Computed values

Calculations on Magnéli phase Ti7O13 with r2SCAN+U yield a NV (300 K) of 2.7e+20 cm⁻³, an energy separation to the next valence band of the same spin of 0.08 eV and an energy distance to the opposite-spin VBM of 0.17 eV. Calculations on K3ZnB5O10 [P21/c] with r2SCAN shifted to the HSE06 gap yield a real part of the refractive index for E ∥ c at 589 nm of 1.54, a refractive index along a* (λ = 589 nm) of 1.55 and a refractive index along the b axis at 589 nm of 1.55. Calculations on a Sb atom occupying a Sn lattice site (next to 3 Br and 3 I) in Sn3Br2I4 [P-3m1] (1/12 substitution) with rVV10 yield a unit-cell parameter a of 4.519 Å, a length of lattice vector c of 20.00 Å, a mean dopant-site bond length (CN = 6) of 3.077 Å and a lattice volume change on a per-atom basis of 0.323 %. Calculations on free holes in TlCu3Se2 [C2/m] with r2SCAN + SOC (remark: The undoped crystal's own electrons and holes change the coefficient by 10 μV/K or more up to 10¹⁹ per cm³ at 300 K, up to 10²⁰ at 600 K and up to 10²⁰ at 900 K, and the second set's often at heavier doping and lower temperature too. Those values, of which some even have their sign reversed, hang on the gap, and on giving electrons and holes the same relaxation time. r2SCAN usually makes a gap too narrow. HSE06 gives these bands a gap of 0.62 eV) yield a Seebeck coefficient S at T = 300 K and doping concentration 1e+18 cm⁻³ of 130 μV K⁻¹, a Seebeck coefficient S at T = 300 K and doping concentration 1e+19 cm⁻³ of 312 μV K⁻¹, a Seebeck coefficient S at T = 300 K and doping concentration 1e+20 cm⁻³ of 151 μV K⁻¹ and a Seebeck coefficient S at T = 300 K and doping concentration 1e+21 cm⁻³ of 45 μV K⁻¹. With r2SCAN meta-GGA, we obtain for Nb5ZnSn3 [P63/mcm] an imaginary part of the dielectric constant due to interband transitions at 0.5 eV of 74, an imaginary part of the dielectric constant due to interband transitions at 0.75 eV of 64, an imaginary part of the dielectric constant due to interband transitions at 1 eV of 40, an imaginary part of the dielectric constant due to interband transitions at 1.25 eV of 29, an imaginary part of the dielectric constant due to interband transitions at 1.5 eV of 25 and an imaginary part of the dielectric constant due to interband transitions at 2 eV of 18. Calculations on V3NP [I4/mcm] (at the lattice parameters of Cr3NP) with DFT (PBEsol) yield a mean density of states in a window of roughly ±0.2 eV centred on EF of 0.803 states/eV per atom. With DFT (PBEsol), we obtain for GaAlPBi [Pmm2] a bulk modulus B of 58 GPa. Calculations on Ta2Pd3Au4 [C2/m] with r2SCAN+SOC (remark: doubtful: it includes the strain energy of another functional's geometry) yield an E_f of -0.27 eV/atom. With r2SCAN+U+rVV10 shifted to the HSE06 gap, we obtain for CuMn2Br5 [Cm] an absorption threshold for vertical transitions at α = 1 μm⁻¹ of 3.98 eV, a theoretical optical absorption onset relative to Eg of 0.44 eV, an absorption threshold for vertical transitions at α = 10 μm⁻¹ of 4.14 eV, an α at 589 nm (direct transitions only) of 0.00 per μm and a maximum theoretical PV efficiency for a 0.5-micrometer-thick absorber (direct absorption only) of 0.1 %. Calculations on NiIr2 [P-3m1] with optB88-vdW yield a magnetic moment of 0.04 Bohr magnetons per atom. Calculations on stannite Cu2CdSiTe4 [I-42m] (temperature: 600, bands: hse06, carriers: holes, doping: 19) with phonons at Γ and the response to a field (r2SCAN) yield a static dielectric constant εs (AMSET input) of 12.7 and an effective polar phonon energy of 19 meV. With r2SCAN meta-GGA, we obtain for AgPuMo2O8 [I-4] a m(Pu) of 4.43 μB. Calculations on Er2Au2In [P4/mbm] with r2SCAN meta-GGA yield a bulk modulus B of 95 GPa. With r2SCAN meta-GGA, we obtain for Co3Be13Al2 [I-4m2] a bulk modulus B of 159 GPa. Calculations on ZnMnSnO4 [P4122] with HSE06 hybrid DFT yield a magnitude of the largest Mn magnetic moment within atomic spheres of 4.19 μB. Calculations on MgCd2O3 [Cmc21] with r2SCAN meta-GGA yield a theoretical smallest direct band-gap energy Eg,dir of 1.29 eV. Calculations on SrThCl6 [R-3] with PET-MAD-S 1.6 (machine-learned potential) yield a volume of 32.9 A^3/atom. With r2SCAN meta-GGA, we obtain for the (001) face of Ca2La2In2N [I4/mmm] a vacuum work function of 2.88 eV. With r2SCAN + SOC, we obtain for free holes in CaSeF6 [R-3] a Seebeck coefficient S at T = 600 K and doping concentration 1e+18 cm⁻³ of 799 μV K⁻¹, a Seebeck coefficient S at T = 600 K and doping concentration 1e+19 cm⁻³ of 601 μV K⁻¹, a Seebeck coefficient S at T = 600 K and doping concentration 1e+20 cm⁻³ of 402 μV K⁻¹ and a Seebeck coefficient S at T = 600 K and doping concentration 1e+21 cm⁻³ of 206 μV K⁻¹. With r2SCAN meta-GGA, we obtain for V4Mn3Co [Pmmm] a vanadium 3d occupation number per atom of 3.9, an occupied V 3d band center relative to the Fermi level of -2.11 eV, a manganese 3d occupation number per atom of 5.8, an occupied Mn 3d band center relative to the Fermi level of -2.55 eV, a cobalt 3d occupation number per atom of 7.8 and an occupied Co 3d band center relative to the Fermi level of -2.42 eV. With DFT-LDA, we obtain for Mg4PdTl [I422] a lowest ω_opt(Γ) (< 0 if imaginary) of 67.78 cm⁻¹. Calculations on LaY3Sc4O12 [Pm] (at T = 600 K) with r2SCAN meta-GGA yield a phonon frequency at which cumulative κ_lat reaches 50% of the total of 63 cm⁻¹ and a phonon frequency at which cumulative κ_lat reaches 90% of the total of 328 cm⁻¹. With r2SCAN+U+rVV10, we obtain for (NH4)2Co(H2P2O7)2·2H2O [P-1] a mean net atomic charge of N from Bader analysis of -1.18 e, a mean net atomic charge of H from Bader analysis of 0.58 e, a mean net atomic charge of Co from Bader analysis of 1.50 e, a mean net atomic charge of P from Bader analysis of 3.87 e and a mean net atomic charge of O from Bader analysis of -1.50 e. Calculations on Ba2Cu15Zn2 [R-3m] with r2SCAN meta-GGA yield an absolute value of the nuclear quadrupole coupling constant of zinc of 7.01 MHz and a highest ν_NQR(Zn) of 2.10 MHz.